Crystal	Space group	Functional	Formation energy [eV per atom]
BiKO$_2$	C2/c	r2SCAN+rVV10	-1.54